DFT results

According to DFT-r2SCAN, Rh2AuBe3 in P4/mmm has a unscreened plasma energy of free electrons of 6.08 eV, a least unscreened plasma energy over polarisations of 4.87 eV, a lowest plasmon of 20.94 eV, a plasmonic quality −ε1/ε2 at 633 nm of 0.09, a sunlight absorbed by an opaque piece of 37 % and a daylight through a 10 nm film of 24 %. At the r2SCAN+U level, BaPuO2 in R-3m shows a unscreened plasma energy of free electrons of 3.33 eV, a plasmonic quality −ε1/ε2 at 633 nm of 0.35, a sunlight absorbed by an opaque piece of 55 %, a daylight through a 10 nm film of 69 % and a mean interband ε2 from 800 to 2500 nm of 14. At the DFT-r2SCAN level, rhombohedral intermetallic SrPt4Ga2Al in R-3m shows a unscreened plasma energy of free electrons of 5.35 eV, a least unscreened plasma energy over polarisations of 3.55 eV, a lowest plasmon of 12.93 eV, a plasmonic quality −ε1/ε2 at 633 nm of 0.29, a sunlight absorbed by an opaque piece of 35 % and a daylight through a 10 nm film of 28 %. At the r2SCAN+rVV10 level, CsIn2Bi2 in I4/mmm shows a unscreened plasma energy of free electrons of 3.46 eV, a least unscreened plasma energy over polarisations of 1.02 eV, a lowest plasmon of 1.02 eV, a width of clear window above plasmon of 0.00 eV, a sunlight absorbed by an opaque piece of 57 % and a daylight through a 10 nm film of 30 %. At the DFT-r2SCAN level, monoclinic intermetallic Mg7Zn2Ga2 in C2/m shows a unscreened plasma energy of free electrons of 5.99 eV, a least unscreened plasma energy over polarisations of 5.47 eV, a lowest plasmon of 12.13 eV, a plasmonic quality −ε1/ε2 at 633 nm of 1.4, a sunlight absorbed by an opaque piece of 17 % and a daylight through a 10 nm film of 15 %. At the DFT-r2SCAN level, rhombohedral intermetallic Rh3PdIn4 in R-3m shows a unscreened plasma energy of free electrons of 4.98 eV, a least unscreened plasma energy over polarisations of 4.68 eV, a lowest plasmon of 12.17 eV, a plasmonic quality −ε1/ε2 at 633 nm of 0.18, a sunlight absorbed by an opaque piece of 43 % and a daylight through a 10 nm film of 40 %. At the DFT-r2SCAN level, CuAu4Zn2Sn in R-3m shows a unscreened plasma energy of free electrons of 7.64 eV, a least unscreened plasma energy over polarisations of 7.52 eV, a lowest plasmon of 11.23 eV, a plasmonic quality −ε1/ε2 at 633 nm of 2.0, a sunlight absorbed by an opaque piece of 17 % and a daylight through a 10 nm film of 30 %. At the DFT-r2SCAN level, orthorhombic palladium gallium telluride Pd8GaTe2 in Immm shows a unscreened plasma energy of free electrons of 3.15 eV, a least unscreened plasma energy over polarisations of 2.74 eV, a plasmonic quality −ε1/ε2 at 633 nm of 0.19, a sunlight absorbed by an opaque piece of 41 %, a daylight through a 10 nm film of 25 % and a width of hyperbolic range of 0.00 eV. At the DFT-r2SCAN level, Y2AuGa in Amm2 shows a unscreened plasma energy of free electrons of 3.53 eV, a least unscreened plasma energy over polarisations of 1.89 eV, a lowest plasmon of 12.98 eV, a plasmonic quality −ε1/ε2 at 633 nm of 0.13, a sunlight absorbed by an opaque piece of 44 % and a daylight through a 10 nm film of 32 %. At the DFT-r2SCAN level, tetragonal intermetallic Y5Sc4Ir4 in I4/m shows a unscreened plasma energy of free electrons of 2.03 eV, a least unscreened plasma energy over polarisations of 1.86 eV, a lowest plasmon of 13.02 eV, a sunlight absorbed by an opaque piece of 47 %, a daylight through a 10 nm film of 31 % and a width of hyperbolic range of 0.00 eV. At the DFT-r2SCAN level, hexagonal vanadium zinc carbide V4ZnC3 in P6_3/mmc shows a unscreened plasma energy of free electrons of 1.83 eV, a least unscreened plasma energy over polarisations of 1.29 eV, a lowest plasmon of 12.94 eV, a plasmonic quality −ε1/ε2 at 633 nm of 0.10, a sunlight absorbed by an opaque piece of 41 % and a daylight through a 10 nm film of 20 %. According to DFT-r2SCAN, TiNb2Rh3 in Cmmm has a unscreened plasma energy of free electrons of 4.64 eV, a least unscreened plasma energy over polarisations of 3.19 eV, a lowest plasmon of 9.77 eV, a sunlight absorbed by an opaque piece of 37 %, a daylight through a 10 nm film of 15 % and a width of hyperbolic range of 0.00 eV. According to DFT-r2SCAN, tetragonal intermetallic Sc5Ni4Zn in P4/mmm has a unscreened plasma energy of free electrons of 5.55 eV, a least unscreened plasma energy over polarisations of 5.10 eV, a lowest plasmon of 13.48 eV, a sunlight absorbed by an opaque piece of 42 %, a daylight through a 10 nm film of 48 % and a width of hyperbolic range of 0.00 eV. At the DFT-r2SCAN level, hexagonal nickel tin germanide Ni6SnGe in P-6m2 shows a unscreened plasma energy of free electrons of 4.07 eV, a least unscreened plasma energy over polarisations of 3.24 eV, a lowest plasmon of 17.42 eV, a plasmonic quality −ε1/ε2 at 633 nm of 0.31, a sunlight absorbed by an opaque piece of 38 % and a daylight through a 10 nm film of 27 %. At the DFT-r2SCAN level, L10 CoPt shows a unscreened plasma energy of free electrons of 6.97 eV, a least unscreened plasma energy over polarisations of 6.36 eV, a plasmonic quality −ε1/ε2 at 633 nm of 0.24, a sunlight absorbed by an opaque piece of 32 %, a daylight through a 10 nm film of 16 % and a width of hyperbolic range of 0.00 eV. At the DFT-r2SCAN level, trigonal intermetallic Sc3NiPd2 in P-3m1 shows a unscreened plasma energy of free electrons of 6.36 eV, a least unscreened plasma energy over polarisations of 6.28 eV, a lowest plasmon of 11.29 eV, a plasmonic quality −ε1/ε2 at 633 nm of 0.49, a sunlight absorbed by an opaque piece of 39 % and a daylight through a 10 nm film of 52 %. According to DFT-r2SCAN, tetragonal intermetallic Sr2Pt3InAl4 in P-4m2 has a unscreened plasma energy of free electrons of 4.79 eV, a least unscreened plasma energy over polarisations of 2.97 eV, a lowest plasmon of 13.78 eV, a plasmonic quality −ε1/ε2 at 633 nm of 0.66, a sunlight absorbed by an opaque piece of 33 % and a daylight through a 10 nm film of 31 %. According to DFT-r2SCAN, Ca2YAg2Al7 in R-3m has a unscreened plasma energy of free electrons of 4.39 eV, a least unscreened plasma energy over polarisations of 3.44 eV, a lowest plasmon of 13.08 eV, a plasmonic quality −ε1/ε2 at 633 nm of 0.04, a sunlight absorbed by an opaque piece of 38 % and a daylight through a 10 nm film of 18 %. At the DFT-r2SCAN level, CeY3Ru3 in R3m shows a unscreened plasma energy of free electrons of 2.93 eV, a lowest plasmon of 12.20 eV, a sunlight absorbed by an opaque piece of 44 %, a daylight through a 10 nm film of 20 %, a width of hyperbolic range of 0.00 eV and a mean interband ε2 from 800 to 2500 nm of 34. At the DFT-r2SCAN level, monoclinic calcium lanthanum palladium silicide CaLaPdSi2 in C2/m shows a unscreened plasma energy of free electrons of 2.67 eV, a least unscreened plasma energy over polarisations of 2.07 eV, a lowest plasmon of 13.34 eV, a sunlight absorbed by an opaque piece of 52 %, a daylight through a 10 nm film of 35 % and a width of hyperbolic range of 0.00 eV. According to DFT-r2SCAN, Ba2CaPd4Ge3 in P-4m2 has a unscreened plasma energy of free electrons of 3.22 eV, a least unscreened plasma energy over polarisations of 2.17 eV, a lowest plasmon of 12.08 eV, a plasmonic quality −ε1/ε2 at 633 nm of 0.50, a sunlight absorbed by an opaque piece of 46 % and a daylight through a 10 nm film of 48 %. According to DFT-r2SCAN, monoclinic yttrium scandium selenide Y2Sc3Se6 in C2/m has a unscreened plasma energy of free electrons of 3.94 eV, a least unscreened plasma energy over polarisations of 3.59 eV, a lowest plasmon of 17.75 eV, a sunlight absorbed by an opaque piece of 59 %, a daylight through a 10 nm film of 85 % and a width of hyperbolic range of 0.00 eV. According to DFT-r2SCAN, cubic intermetallic ScMnCo4 in F-43m has a unscreened plasma energy of free electrons of 4.44 eV, a lowest plasmon of 9.52 eV, a plasmonic quality −ε1/ε2 at 633 nm of 0.41, a sunlight absorbed by an opaque piece of 36 %, a daylight through a 10 nm film of 22 % and a mean interband ε2 from 800 to 2500 nm of 46. According to DFT-r2SCAN, orthorhombic intermetallic LaRu2Al3 in Cmcm has a unscreened plasma energy of free electrons of 3.38 eV, a least unscreened plasma energy over polarisations of 3.19 eV, a lowest plasmon of 15.54 eV, a plasmonic quality −ε1/ε2 at 633 nm of 0.45, a sunlight absorbed by an opaque piece of 40 % and a daylight through a 10 nm film of 35 %.